Calculated properties

ScFe$_{2}$VO$_{6}$ in No. 36; PBE+U; unit-cell volume (Z = 4): 479.6 Å³; volume per atom: 11.99 Å³
Gd$_{4}$IrAu$_{3}$ in No. 229; DFT-r2SCAN; volume of the unit cell (Z = 2): 364.6 Å³
V$_{2}$Pt$_{6}$B in No. 225; DFT-PBEsol; volume of the unit cell: 509.3 Å³; number of atoms in the cell: 36
CsCl-type VRu; TM; cell volume V (2 atoms): 26.70 Å³
HfTiZnCu in No. 99; DFT-r2SCAN; unit-cell volume: 64.22 Å³; number of atoms in the cell: 4
Ge$_{4}$Sn$_{2}$S$_{4}$TeSe in No. 8; PET-OMAD-S (machine-learned potential); unit cell volume: 539.0 Å³; number of formula units Z: 2; volume per atom: 22.46 Å³
YGe in No. 216; vdW-DF3-opt1; volume of the unit cell: 265.9 Å³; number of formula units Z: 4
CeIn$_{3}$ in No. 221; LAK; volume of the conventional unit cell: 112.6 Å³; number of formula units Z: 1